* Cu2HgPbTe4 [I-42m]: mTASK average DOS within approximately ±0.2 eV of the Fermi level 0.203 states/eV per atom
* tetragonal V5Mo3 (110) [P4/mmm], 8.5 Å thin film: DFT-r2SCAN ⟨d_NN⟩ 2.528 Å, film thickness measured between the outermost atomic centers 6.447 Å, shortest nearest-neighbor distance 2.486 Å
* Y8BSe4S3 [R-3m]: DFT-r2SCAN interband contribution to ε_2 at 3 eV 3.1, interband contribution to ε_2 at 5 eV 6.2
* monoclinic Nb2Si2O8(SO4) [Cc]: DFT-r2SCAN volume 14.8 A^3/atom
* SrMg2Sb2 [P-3m1]: DFT-HSE06 calculated band gap 1.51 eV
* tetragonal Sc4OsHg3 [P4/mmm]: DFT-r2SCAN ħω_p 4.46 eV, Fermi-surface rms average of v_F 4.85 ×10⁵ m/s, bulk resistivity × electron mean free path 13.1 ×10⁻¹⁶ Ω m², ħω_p,min 4.42 eV, Drude plasma energy (maximum over directions) 4.53 eV, resistivity–mean free path product along the best axis 11.4 ×10⁻¹⁶ Ω m²
* monoclinic Y2GeTe4 [C2/m]: r²SCAN+rVV10 phonon cutoff frequency 199 1/cm, ω_LO,max at Γ 199 1/cm, first moment of the normalized phonon density of states 103 1/cm, Θ_D from the first moment of the phonon DOS 198 K, largest phonon band gap 0 1/cm, vibrational zero-point energy 19.2 meV/atom
* orthorhombic Ca2VO4 [Pbam]: r²SCAN+DMFT at 600 K with no U on the anions photon energy at α = 5 × 10⁴ cm⁻¹ for an insulator in DMFT 3.3 eV, solar-weighted absorptance of the 200-nm-thick insulator film from dynamical mean-field theory 12 %, α(633 nm) from DMFT 1.7 per μm, DMFT reflectance at 633 nm 15 %